Calculated properties

PBEsol on HSE06 bands + SOC gives holes in Li2TaNbO6 (space group R3) (remark: The conductivity mass isn't shown to be converged with the carriers' mesh of wavevectors; Along at least one direction, the mobility isn't converged) a carrier drift mobility in the c direction at 300 K of 5.0 cm² V⁻¹ s⁻¹.
PBEsol on HSE06 bands predicts that n-type carriers in chalcopyrite MgSiAs2 has a drift mobility μ_d at T = 300 K of 530 cm² V⁻¹ s⁻¹, a μ_w (300 K) of 110 cm² V⁻¹ s⁻¹, a diffusivity at 300 K of 14 cm²/s, a transport relaxation time τ at 300 K of 110 fs, a percentage of resistivity due to acoustic-phonon scattering, rounded to the nearest 5 percent of 15 and a m*_cond(300 K) of 0.35 mₑ.
PBEsol on HSE06 bands + SOC predicts that free holes in cubic ZrCoBi (space group F-43m) has a drift mobility μ_d at T = 300 K of 130 cm² V⁻¹ s⁻¹, a μ_w (300 K) of 180 cm² V⁻¹ s⁻¹, a diffusivity at 300 K of 3.4 cm²/s, a transport relaxation time τ at 300 K of 63 fs, a percentage of resistivity due to acoustic-phonon scattering, rounded to the nearest 5 percent of 20 and a m*_cond(300 K) of 0.83 mₑ.
PBEsol on HSE06 bands + SOC predicts that free holes in stannite Cu2ZnGeS4 (space group I-42m) has a drift mobility μ_d at T = 300 K of 88 cm² V⁻¹ s⁻¹, a μ_w (300 K) of 110 cm² V⁻¹ s⁻¹, a diffusivity at 300 K of 2.3 cm²/s, a transport relaxation time τ at 300 K of 43 fs, a percentage of resistivity due to acoustic-phonon scattering, rounded to the nearest 5 percent of 5 and a m*_cond(300 K) of 0.87 mₑ.